C4 Cr2 Si1 Zr1 [P3m1] (on the lattice of TiCr2SiC4) was studied in GGA-PBEsol, where its calculated band-gap energy equals 0.0 eV. As2 Ba2 Co1 O8 [P-1] (at 300 K) was studied in r2SCAN+U, where its lattice thermal conductivity equals 2.0 W/(m·K), its lattice thermal conductivity without isotope scattering equals 2.0 W/(m·K), its lattice thermal conductivity of a polycrystal with 100 nm grains equals 1.6 W/(m·K), its lattice contribution to the thermal diffusivity equals 1.0 mm²/s, its C_V per unit volume equals 1.94 MJ/(m³ K) and its heat-capacity-weighted anharmonic linewidth-to-frequency ratio in percent equals 3.5.